DFT results

We ran r2SCAN on MnFeS3 (P21/m) and found that its net spin moment is 0.00 μB per atom.

When Ag3SeF (R3, No. 146) is calculated with r2SCAN, the elastic constant C11 is 76.2 GPa, the elastic constant C12 is 52.7 GPa, the elastic constant C13 is 34.5 GPa, the elastic constant C33 is 42.8 GPa, the elastic constant C44 is 12.2 GPa and the elastic constant C14 is 4.0 GPa.